At the r2SCAN+rVV10 level, Ca11Zn6Sb12 (C2/m) shows a minimum Zn–Sb interatomic distance of 2.63 Å, a closest Sb–Sb contact distance of 2.80 Å and a minimum Ca–Sb interatomic distance of 3.08 Å. At the DFT (r2SCAN) level, Sr2Au2Sn (C2/c) shows a N(E_F) with SOC of 0.24 per eV per atom. At the r2SCAN+rVV10 level, C19H15BINO2 (P-1) shows a V/N of 10 Å³/atom. According to DFT (r2SCAN), ordered Ba0.5Sr0.5In3 (Pmm2) has a bare conduction-electron plasma energy E_p of 4.48 eV, a lowest principal unscreened plasma frequency of 1.65 eV, an energy of the lowest plasmon mode of 10.43 eV, a −Re(ε)/Im(ε) at a wavelength of 633 nm of 0.13, an opaque-surface solar absorptance α_sol of 35 % and a visible light transmission (VLT) through a 10 nm film of 19 %. According to DFT (r2SCAN), Pd2Ag3Au6 (C2/m) has a Pd-4d N(E_F) per eV per Pd atom of 0.36, an Ag-4d N(E_F) per eV per Ag atom of 0.046 and an Au-5d N(E_F) per eV per Au atom of 0.093. According to hybrid DFT (HSE06), Mg30CdZnO32 (P4/mmm) has a calculated E_gap of 5.3 eV. According to DFT (r2SCAN), Ti2NbMo (Cmcm) has a CIE L* of 79, a color coordinate a* of 3, a b* value of 4 and a metric chroma C*_ab of 5. At the DFT (r2SCAN) level, ScAlNAs (R3m) shows a DOS within ~0.2 eV of E_F of 0.065 states/eV per atom, an elastic modulus C11 of 116.4 GPa, an elastic modulus C12 of 88.52 GPa, an elastic modulus C13 of 65.18 GPa, an elastic modulus C33 of 212.9 GPa and an elastic modulus C44 of -14.65 GPa. At the PBE0 level, orthorhombic perovskite CaZrO3 shows a net spin moment of 0.0 μ_B/atom. According to hybrid DFT (HSE06), a chemically disordered alloy of InGaSe (In fraction 0.5) (R3m) has a calculated band gap including spin-orbit coupling of 1.41 eV and a calculated bowing constant of the band gap of 0.28 eV. According to r2SCAN+rVV10, C10H10ClN3O2S (P-1) has a ΔE_hull of 357 meV/atom, an E_coh per atom of 4.72 eV per atom and a density of 1.63 g/cm³. According to DFT (r2SCAN), Be3Al2Si6O18 (P6/mcc) (at 600 K) has a frequency at which the normalised accumulated lattice thermal conductivity reaches 50% of 88 cm-1 and a frequency at which the normalised accumulated lattice thermal conductivity reaches 90% of 258 cm-1. According to r2SCAN+rVV10, LaSnSb (Cmcm) has a La-5d N(E_F) per eV per La atom of 0.43, a La-4f N(E_F) per eV per La atom of 0.11, a Sn-5s N(E_F) per eV per Sn atom of 0.056, a Sn-5p N(E_F) per eV per Sn atom of 0.38, a Sb-5s N(E_F) per eV per Sb atom of 0.011 and a Sb-5p N(E_F) per eV per Sb atom of 0.30. According to hybrid DFT (HSE06), HfW2Be2C4 (R-3m) (no spin) has a formation energy per atom of -0.4 eV per atom. According to hybrid DFT (HSE06), antisite Si on the Ga sublattice (SiGa) in Ga4SiO8 (C2/m) (site 4i at 0.46 0 0.28) has a (1+/0) donor level above the valence band of 4.55 eV and a (1+/0) donor level below the conduction band of 0.04 eV. At the M08-HX level, C4H7BrINS2 (Cc) (-3% uniaxial strain along [100]) shows a calculated E_gap of 6.0 eV.